Simulation summary

- Ga1 In1 Pt6 (space group P4/mmm): r2SCAN meta-GGA real part of the dielectric function at 633 nm 8.5, dielectric loss factor ε″ at 633 nm wavelength 40
- Au1 Ga2 Pd2 (space group P4/mbm): r2SCAN meta-GGA real part of the dielectric function at 633 nm 1.3, dielectric loss factor ε″ at 633 nm wavelength 17